Calculated properties

According to DFT-r2SCAN, In2CuAg (space group P-6m2, No. 187) (lattice fixed to that of PdCuIn2) has a mean distance to the nearest neighbour of 2.721 Å and a mean distance from the Ag site to its 12 nearest neighbours of 3.017 Å.
According to r2SCAN with HSE06 band edges, a Si_Hf center in baddeleyite-type hafnium(IV) oxide (remark: further charges may be stable) has a unpaired electrons (charge -2) of 0.00.